Computed values

compound & symmetry & theory & result \\
\hline
ZrSnGeSiO$_{8}$ & Imm2, No. 44 & DFT-PBEsol & cell volume (Z = 2) 253.3 Å³ \\
CaAlTaO5 & C2/c & DFT-r2SCAN & unit-cell volume (Z = 4) 402.9 Å³; volume per atom 12.59 Å³ \\
NbAuLi & Cmme, No. 67 & DFT-PBEsol & volume of the conventional unit cell 197.9 Å³; number of atoms in the cell 12 \\
In$_{5}$AlN$_{3}$P$_{3}$ & P3m1, No. 156 & DFT-PBEsol & unit cell volume (Z = 1) 230.7 Å³; volume per atom 19.23 Å³ \\